barium zinc bismuth arsenide (BaZnBiAs) in I4/mmm, (103) face
functional: r2SCAN+rVV10
surface energy σ: 0.63 J/m²

Na4CeSc3Se8 in R-3m
functional: r2SCAN
Ce atomic magnetic moment μ(Ce): 0.99 Bohr magnetons

ilmenite-type zinc metasilicate in R-3, under uniaxial strain of +1.2% in the [0001] direction
functional: PBEsol
elastic strain energy: 0.983 meV per atom
uniaxial stress (tension positive): 3.256 GPa

Cu2Te2O5Cl2 in P-4
functional: r2SCAN shifted to the HSE06 gap
long-wavelength refractive index: 1.99
high-frequency dielectric constant: 3.95
589 nm refractive index: 2.05
long-wavelength birefringence: 0.122
Δn(589 nm): 0.140
Vd: 21

copper zirconium oxide (Cu2ZrO5) in Cc
functional: r2SCAN
computed E_gap: 0.52 eV

diamond-cubic Ge in Fd-3m, Si on Ge's site next to interstitial Li
functional: HSE06
E_bind ((Si_Ge-Li_i)^• from Si_Ge^× + Li_i^•, energy cost of separating the pair): -0.02 eV

scandium zirconium oxide (Sc2Zr5O13) in R3
functional: r2SCAN
elastic constant C15: -24.1 GPa

cubic MgO(100)/orthorhombic Ca2Si(100) junction
functional: r2SCAN+rVV10
work of interfacial separation: 0.507 J/m²
minimum distance across the interface d_min: 2.37 angstrom
dipole potential step across the interface: -0.511 eV